Calculated properties

Formula & Space group & Functional & Remark & Net magnetic moment [μB per formula unit] \\
\hline
La$_3$InTe$_2$ & Immm, no. 71 & r2SCAN meta-GGA & - & 0.00 \\
Mn$_2$TiSn & Fm-3m, no. 225 & r2SCAN meta-GGA & - & 5.14 \\
Gd2Ti2O5Te2 & I4/mmm & r2SCAN meta-GGA & the magnetic order is undecided & 0.00 \\
MoSi$_3$C$_4$ & Fmm2, no. 42 & DFT-LDA & - & 0.00 \\
SrVOSe$_2$ & C2/m, no. 12 & r2SCAN meta-GGA & - & 1.13 \\
Al$_2$B & P-1, no. 2 & r2SCAN meta-GGA & - & 0.00 \\
LiCo2O4 & Imma & r2SCAN+U & - & 0.00 \\
Ra$_2$ZrTiO$_6$ & Pmm2, no. 25 & r2SCANh & - & 0.00 \\
RuCu$_3$ & Fm-3m, no. 225 & DFT-LDA & another spin order may be lower & 1.07 \\
YSF & R-3m, no. 166 & r2SCAN meta-GGA & - & 0.00 \\
LiAgCuF$_6$ & C2/c, no. 15 & r2SCAN meta-GGA & - & 0.00 \\
GdCoC & P42/mmc & r2SCAN meta-GGA & - & 0.00 \\
Ta$_3$Te$_2$ & P-4m2, no. 115 & r2SCAN+D4 & - & 0.00 \\
AuBe5-type ZrNi$_5$ & - & DFT-LDA & - & 0.00 \\
NiIr3Si2 & P-3m1 & r2SCAN meta-GGA & - & 0.56 \\
MnV$_5$O$_6$ & Pmmm, no. 47 & r2SCAN+U & - & 0.00 \\
BeSiAsP & Cc, no. 9 & r2SCAN+rVV10 & - & 0.00 \\
BaCuScS$_3$ & Cmcm, no. 63 & r2SCAN meta-GGA & - & 0.00 \\
BaGaH$_4$F & R3, no. 146 & r2SCAN meta-GGA & - & 0.00 \\
W$_2$MoN$_3$ & P-62m, no. 189 & r2SCAN meta-GGA & - & 0.00 \\
W$_4$Ge$_3$ & P2$_1$/m, no. 11 & r2SCAN meta-GGA & - & 0.00 \\
Lu$_3$Co$_4$Al$_5$ & Pm, no. 6 & r2SCAN meta-GGA & - & 0.08 \\
EuAuAs & P6$_3$/mmc, no. 194 & HSE06 hybrid DFT & - & 6.99 \\
Mn2Ti3SnO12 & P-421m & r2SCAN meta-GGA & - & 0.00 \\
LaMnSiO & P4/nmm, no. 129 & r2SCAN meta-GGA & - & 0.00 \\
Hf$_2$ZrCrN$_2$ & Amm2, no. 38 & HISS & another spin order may be lower & 2.36 \\
Cu2AlCl6 & P-1 & r2SCAN+U+rVV10 & - & 1.00 \\
Cs$_2$LiScCl$_6$ & R-3m, no. 166 & r2SCAN+rVV10 & - & 0.00 \\
CaCrSb & P4/nmm, no. 129 & r2SCAN+rVV10 & - & 0.00 \\
Cs$_6$LaSc(AsO$_4$)$_4$ & C2/m, no. 12 & PBE0 & - & 0.00 \\
Ti$_5$Si$_3$ & I4/mcm, no. 140 & DFT (PBEsol) & - & 0.00 \\
AgCuMn$_2$O$_4$ & P-6m2, no. 187 & optB88-vdW & not the ground state & 7.94 \\